First-principles data

crystal	space group	case	functional	remark	result
rubidium lithium molybdenum oxide (RbLiMoO4)	P31c, no. 159	+0.5% biaxial strain parallel to (0001)	HSE06	doubtful	hole mass (harmonic mean over directions) 3.800 m_e
ZnWO4	P2/c	-	r²SCAN	-	band gap's slope at 300 K (by vibrations at a fixed lattice) -0.47 meV/K; band gap's zero point shift (by vibrations at a fixed lattice) -408 meV; band gap's shift at 300 K (by vibrations at a fixed lattice) -487 meV
Sr2Fe2OSe2F2	I4/mmm, no. 139	(101) face, outermost layer Sr, subsurface F, from the bulk band edges	r²SCAN	-	surface electron affinity 1.94 eV
Fm-3m TiC(100) on F-43m BN(110)	-	-	r2SCAN+rVV10	this method failed a lab check: work of separation	work of separation 0.45 J/m²
TiVCr intermetallic	Amm2, no. 38	-	r²SCAN	-	volume 14.1 Å³/atom
PrTbH2Cl4	P-6m2	-	r2SCAN+rVV10	-	electron density of states mass 5.9 m_e; effective density of conduction states at 300 K 3.6e+20 per cm³; distance to the next conduction band 0.00 eV; hole mass 4.4 m_e; hole density of states mass 4.5 m_e; effective density of valence states at 300 K 2.4e+20 per cm³
CaNi(CO3)2	R-3, no. 148	-	r2SCAN+U shifted to the HSE06 gap	-	refractive index at long wavelengths 1.71; electronic permittivity 2.94; refractive index at 589 nm 1.73; birefringence at long wavelengths 0.193; birefringence at 589 nm 0.204; Abbe number 54
copper manganese gallium telluride (Cu2MnGaTe4)	I-42m, no. 121	-	r2SCAN+rVV10	-	net magnetic moment 0.50 μB/atom
strontium aluminum oxide (SrAl4O7)	Pmn21, no. 31	-	r²SCAN	-	elastic constant (C44) 25.8 GPa; elastic constant (C55) 36.2 GPa; elastic constant (C66) 24.2 GPa
FePd6Bi	Fm-3m	(110) surface	r²SCAN	-	surface energy 1.43 J/m2
Sr2Ir3PdGa4 intermetallic	P-4m2, no. 115	-	r²SCAN	-	states at Fermi level with spin-orbit coupling 0.41 per eV per atom
Zr3Co8Ni intermetallic	Cm, no. 8	neutral Co-site vacancy (V_{Co}) (site 3 of 4), 36-atom simulation cell	BEEF-vdW	-	density of states within about 0.4 eV of the Fermi level 1.300 states/eV per atom; spin polarisation near the Fermi level -49.32 %; net spin moment of the cell 21.51 μB; largest spin moment on one atom 1.350 μB
barium magnesium germanide (BaMg2Ge)	P4/nmm, no. 129	-	r²SCAN	-	mean interband ε2 from 800 to 2500 nm 14
thallium bismuth plutonium telluride (Tl3BiPu2Te6)	C2/m, no. 12	-	r2SCAN+rVV10	-	largest spin moment within a sphere 4.98 μB
Ca8As5Cl	I-4, no. 82	-	r2SCAN+rVV10	-	hole mass (in the ab plane) 0.58 m_e; hole mass (along c) 0.89 m_e
Sr3LaPd4	P4/mmm	-	r²SCAN	-	interband ε2 (0.5 eV) 15; interband ε2 (0.75 eV) 19; interband ε2 (1 eV) 30; interband ε2 (1.25 eV) 28; interband ε2 (1.5 eV) 25; interband ε2 (2 eV) 14
cadmium manganese sulfide (Cd2MnS3)	Cm, no. 8	-	r²SCAN	-	electrons per atom (filled shells, Cd 4d) 10; band centre from the valence band top (filled shells, Cd 4d) -7.79 eV; electrons per atom (filled shells, Mn 3d) 5.3; band centre from the valence band top (filled shells, Mn 3d) -2.22 eV; electrons per atom (filled shells, S 3p) 5.2; band centre from the valence band top (filled shells, S 3p) -2.38 eV
Mn2Pt8Zn intermetallic	C2/m, no. 12	-	r²SCAN	-	sizes of spin moments (with spin-orbit coupling, Mn) 3.98 μB
Sr2Cr2F10·H2O	Cmce, no. 64	-	r2SCAN+U	-	electron mass (along a) 0.69 m_e
calcium tin antimonide (CaSn2Sb2)	Cmcm, no. 63	(011) face	r2SCAN+rVV10	-	surface energy 0.50 J/m2
Zr2Sn intermetallic	I4/mcm, no. 140	neutral B interstitial (B_{i}), 24-atom simulation cell	HSE03	-	density of states within about 0.4 eV of the Fermi level 0.479 states/eV per atom
SmMoO4Cl	C2/m, no. 12	-	r²SCAN	-	quadrupole coupling size (Cl) 6.88 MHz; highest NQR line (Cl) 3.55 MHz
CaCu3Fe2Sb2O12	Pn-3, no. 201	-	r2SCAN+U	-	electrons per atom (filled shells, Sb 5p) 1.1; band centre from the valence band top (filled shells, Sb 5p) -5.14 eV; electrons per atom (filled shells, O 2p) 5.2; band centre from the valence band top (filled shells, O 2p) -2.88 eV
calcium manganese ruthenium oxide (CaMnRuO6)	P312, no. 149	-	r2SCAN+U	-	interband ε2 (3 eV) 5.8; interband ε2 (5 eV) 3.6